r2SCAN+rVV10 run on C8H12Li2N2O13 in P21/m, (010) surface, ending in 2 H over C2HO2, from the bulk band edges finished: surface electron affinity χ = 5.5 eV
MACE-MPA-0 (machine-learned potential) run on hexagonal RhGa2Al6 in P-62m, No. 189 (remark: without LO-TO splitting) finished: highest phonon wavenumber at q = 0 (without LO–TO splitting) = 282 cm^-1
r2SCAN+rVV10 run on monoclinic RbLiInBr3 in P2_1/m, No. 11 finished: density of states effective mass for electrons = 1.4 mₑ, conduction band effective density of states Nc at 300 K = 4.3e+19 cm⁻³, energy separation to the next conduction band = 0.55 eV, effective mass of holes = 9.4 mₑ, density of states effective mass of holes = 9.7 mₑ, NV (300 K) = 7.6e+20 cm⁻³
PBEsol+DMFT at 600 K with a fixed double counting run on rhombohedral Fe5Ge2 in R-3m, No. 166, double counting: fixed, bands: pbesol, kelvin: 600 finished: magnetic-ion character at the poorer band edge in DMFT, set to 0 if gapless or if a wide band determines the gap = 0.00 %
r2SCAN meta-GGA run on monoclinic LiV2O6H in C2/c, No. 15 finished: V quadrupolar coupling constant CQ (absolute value) = 4.25 MHz, highest V NQR frequency = 0.879 MHz, principal EFG component Vzz at the H site = 0.64 ×10²¹ V/m², ηQ(H) = 0.22, H quadrupolar coupling constant CQ (absolute value) = 0.044 MHz, highest H NQR frequency = 0.035 MHz
HSE06 hybrid DFT run on trigonal Ga3Al5N7P in P3m1, No. 156, +1.5% [1-100]/[0001] shear strain finished: calculated E_gap = 0.0 eV
HSE06 hybrid DFT run on hafnium zirconate (HfZrO4) in Pc, No. 7, fluorine–magnesium defect pair (F_O–Mg_Hf), ordered alloy (remark: the host may rearrange around F_O–Mg_Hf(+1); shallow levels aren't counted) finished: most positive stable charge state = 1 e
r2SCAN+rVV10 run on orthorhombic Ba2InZrS5 in Cmc2_1, No. 36 finished: bulk modulus B0 = 47 GPa